At the HSE06 level, the In_Ge-F_i associate in α-Ge shows an E_bind for In_Ge[−] + F_i[+] ⇌ (In_Ge-F_i)[0] (positive means attraction) of 0.61 eV and an E_bind for In_Ge[−] + F_i[−] ⇌ (In_Ge-F_i)[2−] (positive means attraction) of -0.27 eV.

According to HSE06, Ga on Al's site next to a vacancy of Al in wurtzite AlN [P63mc] (remark: Ga_Al–v_Al can rearrange into a lower defect; v_Al can rearrange into a lower defect) has an E_bind for EF at the VBM (positive means attraction) of 0.01 eV, an E_bind for EF at midgap (positive means attraction) of 0.02 eV, an E_bind for EF at the CBM (positive means attraction) of 0.00 eV and an E_bind for neutral pair from neutral constituents (positive means attraction) of 0.01 eV.

At the HSE06 level, the Sr_La-V_La associate in A-La2O3 shows an E_bind for EF at midgap (positive means attraction) of -0.32 eV and an E_bind for EF at the CBM (positive means attraction) of -0.32 eV.

At the PBE0 level, the Ca_Zr-Cl_O associate in baddeleyite (ZrO2) (remark: the host may rearrange around Ca_Zr–Cl_O(+1); the host may rearrange around Ca_Zr(0)) shows an E_bind for Ca_Zr[0] + Cl_O[+] ⇌ (Ca_Zr-Cl_O)[+] (positive means attraction) of 0.88 eV.

According to HSE06, the F_O-P_Si associate in low quartz (SiO2) has an E_bind for F_O[−] + P_Si[+] ⇌ (F_O-P_Si)[0] (positive means attraction) of 3.05 eV.

At the HSE06 level, the Mg_Hf-Si_Hf associate in HfO2 (hafnium oxide) [Pca2_1, No. 29] (remark: some electrons of Mg_Hf–Si_Hf(-4) may be the host's own; Mg_Hf–Si_Hf(-4) may not be converged) shows an E_bind for EF at the CBM (positive means attraction) of -0.26 eV.

According to HSE06, the Sc_Si-F_i associate in 4H-SiC has an E_bind for Sc_Si[0] + F_i[+] ⇌ (Sc_Si-F_i)[+] (positive means attraction) of 1.43 eV, an E_bind for Sc_Si[−] + F_i[+] ⇌ (Sc_Si-F_i)[0] (positive means attraction) of 1.48 eV and an E_bind for Sc_Si[−] + F_i[−] ⇌ (Sc_Si-F_i)[2−] (positive means attraction) of 0.16 eV.

According to HSE06, the Mo_In-Sn_In associate in bixbyite In2O3 has an E_bind for Mo_In[3+] + Sn_In[+] ⇌ (Mo_In-Sn_In)[4+] (positive means attraction) of -1.01 eV, an E_bind for Mo_In[2+] + Sn_In[+] ⇌ (Mo_In-Sn_In)[3+] (positive means attraction) of -0.66 eV and an E_bind for Mo_In[+] + Sn_In[+] ⇌ (Mo_In-Sn_In)[2+] (positive means attraction) of -0.39 eV.

According to HSE06, Mo on W's site next to a vacancy of W in 2H-WSe2 [P63/mmc] has an E_bind for EF at the VBM (positive means attraction) of 0.01 eV, an E_bind for EF at midgap (positive means attraction) of 0.03 eV, an E_bind for EF at the CBM (positive means attraction) of 0.10 eV and an E_bind for neutral pair from neutral constituents (positive means attraction) of 0.01 eV.

According to HSE06, the As_Te-Ga_Cd associate in zincblende CdTe [F-43m, No. 216] (remark: the host may rearrange around As_Te(+1)) has an E_bind for EF at the VBM (positive means attraction) of 0.26 eV.

At the HSE06 level, the Hf_Ge-V_Ge associate in α-quartz GeO2 (remark: Hf_Ge–v_Ge(-4) may not be converged; v_Ge(-4) may not be converged; v_Ge can rearrange into a lower defect) shows an E_bind for EF at the CBM (positive means attraction) of 1.45 eV.

At the HSE06 level, the Y_Zr-H_i associate in ZrSiO4 [I4_1/amd, No. 141] shows an E_bind for Y_Zr[−] + H_i[+] ⇌ (Y_Zr-H_i)[0] (positive means attraction) of 0.46 eV and an E_bind for Y_Zr[−] + H_i[−] ⇌ (Y_Zr-H_i)[2−] (positive means attraction) of -0.23 eV.